Simulation summary

Calculations on CuBe (Pm-3m) (wavelength: 633, thickness: 10) with r2SCAN+rVV10, from the optical spectrum yield a free-carrier plasma frequency ωp of 9.75 eV. Calculations on monoclinic Li2TiS3 (C2/m) with r2SCAN yield a volume of 16.4 Å³/atom. Calculations on tetragonal Fe6CoPdNi2 (P4mm) with PBEsol yield a volume of 11.4 Å³/atom. With r2SCAN, we obtain for monoclinic MnO(OH)·H2O (P2_1) a highest magnetic moment on any atom of 3.21 μ_B, a μ_0M_s of 0.00 T and a FM stabilisation energy against the most favourable competing order of -64 meV per magnetic atom. With r2SCAN, we obtain for monoclinic NbMo3 (P2/m) (remark: without LO-TO splitting) a highest optical phonon frequency at Γ of 260 1/cm. With r2SCAN+U, we obtain for rhombohedral LiNi3O6 (R3) a crystallographic density Dx of 5.33 g/cm3, an energy relative to the most stable decomposition products of 112 meV per atom and a density of states at the Fermi energy of 0.26 per eV per atom. With SevenNet-0+D3(BJ) (machine-learned potential), we obtain for rock-salt NaCl (-1.5% (001) biaxial strain) an E_strained − E_unstrained of 2.237 meV per atom and an average of the two in-plane principal stresses (tension taken as positive) of -1.147 GPa. With r2SCAN, we obtain for rhombohedral SnB3 (R-3m) a volume of 12.1 Å³/atom. With r2SCAN+rVV10, we obtain for cubic HfPb (Fm-3m) a formation energy of 0.06 eV/atom. Calculations on cubic ordered ScSe0.25S0.75 (Pm-3m) with PET-OMAD-S (machine-learned potential) yield a formation energy of -1.93 eV/atom. Calculations on rhombohedral NiPtO3 (R3c) with r2SCAN+U yield a formation energy of -0.91 eV/atom. With PBE, we obtain for hexagonal Fe2ZnN (P6_3/mmc) a highest magnetic moment on any atom of 1.18 μ_B, a μ_0M_s of 0.00 T, an absolute spin polarisation at the Fermi level of 0.0 % and a FM stabilisation energy against the most favourable competing order of -37 meV per magnetic atom. Calculations on tetragonal AgMnTe2 (I-42d) with PBE yield a net spin moment of 1.00 μB/atom. With r2SCAN+D4, we obtain for triclinic ordered MoTe1.5S0.5 (P-1) a net spin moment of 0.00 μB/atom. Experiment gives TlBr3 (phase not stated) a formation enthalpy of -250 kJ/mol (298.15 K). Calculations on rhombohedral thallic bromide (TlBr3) (R-3m) with r2SCAN+rVV10 yield a formation energy of -0.48 eV/atom. With PBE, we obtain for an orthorhombic AcRh(010) slab (Cmcm) a work function of 2.58 eV. With r2SCAN, we obtain for hexagonal YZnGa (P6_3/mmc) a crystallographic density Dx of 6.17 g/cm3, an energy relative to the most stable decomposition products of 22 meV per atom and a density of states at the Fermi energy of 0.356 per eV per atom. With r2SCAN+D4, we obtain for triclinic Li3Ge4Cl11 (P-1) a crystallographic density Dx of 2.68 g/cm3 and an energy relative to the most stable decomposition products of 52 meV per atom. Calculations on trigonal HfSiC2 (P3m1) (under uniaxial strain of +3% in the [1-100] direction, other dimensions fixed) with PBEsol (remark: doubtful) yield a hole eff. mass (directional harmonic avg.) of 1.776 m0. Measurements on SnSe (Pnma) find a density of 6.18 g/cm³ (theoretical (fully dense) density) and a cohesive energy of 619 kJ/mol, or 3.21 eV per atom (heats of formation). With r2SCAN+rVV10, we obtain for α-SnSe (Pnma) a crystallographic density Dx of 6.04 g/cm3, an energy relative to the most stable decomposition products of -92 meV per atom and an E_coh of 3.56 eV/atom. Calculations on KLaZr2O6 (I-42m) with PBEsol yield a formation energy of -3.29 eV/atom. Calculations on a sheet of 1T-tantalum(IV) selenide (2 layers thick) with PBE+D3(BJ) yield a cleavage energy of 0.64 J m-2. Calculations on hexagonal Ti5Nb5Ge6 (P-6) with r2SCAN yield a crystallographic density Dx of 7.18 g/cm3, an energy relative to the most stable decomposition products of 41 meV per atom, an E_coh of 5.54 eV/atom and a density of states at the Fermi energy of 0.68 per eV per atom. Calculations on tetragonal tungsten sulfide tetrachloride (WSCl4) (I4) with HSE06 yield a calculated smallest direct gap of 3.01 eV.